First-principles data

FeCo3Ni3 (space group #176) / PBEsol / cell volume (Z = 2) 146.7 Å³
NbTa2Fe3 (space group P4/mmm) / OFR2 / cell volume 84.18 Å³ / number of atoms in the cell 6
CeRuPO (space group P4/nmm) / MACE-MPA-0 (machine-learned potential) / cell volume 128.7 Å³ / number of formula units Z 2 / volume per atom 16.08 Å³
LiAgIn2Se4 (space group #82) / PBEsol / cell volume (16 atoms) 424.1 Å³
CsMn2F6 (space group Pnma) / r2SCAN+U / cell volume (36 atoms) 577.8 Å³
Nb5Au2 (space group #139) / PBEsol / cell volume (Z = 2) 243.0 Å³
PtAsS (space group #31) / SevenNet-l3i5 (machine-learned potential) / cell volume 114.0 Å³ / number of atoms in the cell 6
Sr2Au (space group #225) / PET-OMAD-S (machine-learned potential) / cell volume 427.6 Å³ / number of atoms in the cell 12
ordered CdTe0.375Se0.625 (space group #8) / PET-MAD-S 1.6+D3(BJ) (machine-learned potential) / cell volume (32 atoms) 980.1 Å³
ordered Hf0.75Ti0.25S0.5Se1.5 (space group #156) / rev-vdW-DF2 / cell volume 280.0 Å³ / number of atoms in the cell 12
Pb3SSe2 (space group #11) / PBEsol / cell volume (12 atoms) 329.9 Å³
Zr2NbC2N (space group #139) / BEEF-vdW / cell volume (Z = 2) 147.1 Å³
Zr3PdPt2Sn3 (space group #156) / PBE / cell volume (Z = 1) 197.0 Å³
SnGe3Si6 (space group #44) / HSE06 / cell volume 442.6 Å³ / number of formula units Z 2 / volume per atom 22.13 Å³
Rb2CeTbSe4 (space group #10) / r2SCAN+rVV10 / cell volume (8 atoms) 252.7 Å³
CsYbS2 (space group #194) / MS2 / cell volume (8 atoms) 221.0 Å³
Co3Ag3Sb4 (space group #143) / r2SCAN+rVV10 / cell volume 1434 Å³ / number of formula units Z 8
Ba2Ge (space group #62) / r2SCAN / cell volume 468.4 Å³ / number of formula units Z 4
CuMo6S8 (space group #1) / r2SCAN / cell volume (Z = 1) 268.5 Å³
Hg3BeSe4 (space group #121) / HSE06+D3 / cell volume (16 atoms) 392.2 Å³ / volume per atom 24.51 Å³
InGa3Te4 (space group I422) / PBEsol / cell volume (16 atoms) 437.6 Å³
Ba3SnN (space group P4/mmm) / r2SCAN / cell volume (5 atoms) 169.8 Å³ / volume per atom 33.97 Å³
BaNi2Fe2N4 (space group P21/m) / r2SCAN / cell volume 927.4 Å³ / number of atoms in the cell 72 / volume per atom 12.88 Å³
silver metagermanate (space group #19) / r2SCAN / cell volume 344.2 Å³ / number of formula units Z 4
KNa3Li12Si4O16 (space group #87) / r2SCAN / cell volume 730.1 Å³ / number of formula units Z 2
LaYSc2O6 (space group #225) / PBEsol / cell volume (40 atoms) 513.0 Å³ / volume per atom 12.82 Å³
Ag2Zn2TeO6 (space group C2/m) / r2SCAN / cell volume (22 atoms) 306.2 Å³ / volume per atom 13.92 Å³
PdAu (space group #164) / r2SCAN / cell volume (Z = 2) 65.16 Å³
GeSb2O5 (space group Cmc21) / vdW-DF-cx / cell volume 449.9 Å³ / number of atoms in the cell 32
Ba3Sr2Ti5O15 (space group #12) / PBE / cell volume 633.5 Å³ / number of formula units Z 2
Pb3S4 (space group #55) / PBEsol / cell volume 354.4 Å³ / number of formula units Z 2
Ca2Zn5Al (space group #63) / r2SCAN / cell volume 633.0 Å³ / number of formula units Z 4 / volume per atom 19.78 Å³